First-principles data

BeMg3SeTe3 (Amm2) by PBEsol → bulk modulus 44 GPa
monoclinic AsGa2Pd8 (C2/m, #12) by r2SCAN → bulk modulus 155 GPa
Mg3HgSe4 (P-43m) by r²SCAN+rVV10 → bulk modulus 51 GPa
LiCoSn4 (I4/mcm) by r²SCAN+rVV10 → bulk modulus 66 GPa
tetragonal MnPd3Ti4 (P4/mmm, #123) by PET-OMat-S (machine-learned potential) → bulk modulus 151 GPa
monoclinic F5InSr (C2/c, #15) by r2SCAN → bulk modulus 66 GPa
orthorhombic NbPt3Ta2 (Pmma, #51) by r2SCAN → bulk modulus 260 GPa
monoclinic Bi3Cl10O10Y7 (Pm, #6) by r2SCAN → bulk modulus 44 GPa
orthorhombic Si4Ti2Y (Immm, #71) by r2SCAN → bulk modulus 124 GPa
orthorhombic S3Sc4Se (Cmmm, #65) by r2SCAN → bulk modulus 100 GPa
CoPt9In2 (P4/mmm) by r2SCAN → bulk modulus 226 GPa
rhombohedral AgF3Zn (R-3, #148) by r2SCAN → bulk modulus 81 GPa
monoclinic Ca2O9Rb2Si3 (Pc, #7) by r2SCAN → bulk modulus 64 GPa
tetragonal As4Ni3RhY2 (P-4m2, #115) by r2SCAN → bulk modulus 138 GPa
Al6BSb7 (R3m) by PET-OMat-S (machine-learned potential) → bulk modulus 52 GPa
orthorhombic AlSn2Sr2 (Ibam, #72) by r2SCAN → bulk modulus 35 GPa
Ru3RhAu4 (C222) by PBEsol → bulk modulus 247 GPa
rhombohedral S3Sb8 (R-3m, #166) by r²SCAN+D4 → bulk modulus 35 GPa
triclinic O8Rb3W2 (P-1, #2) by r2SCAN → bulk modulus 30 GPa
Pr3Si6N11 (P4bm) by r²SCAN+rVV10 → bulk modulus 164 GPa
In2Ga2Te5S (Cm) by MACE-MPA-0+D3(BJ) (machine-learned potential) → bulk modulus 32 GPa
FeCoSi4 (P4/mmm), no spin by r2SCAN → bulk modulus 194 GPa
rhombohedral Br6Cd2InNa (R3, #146) by HSE06 → bulk modulus 26 GPa
Nd2O2(O2) (C2/m) by r2SCAN → bulk modulus 142 GPa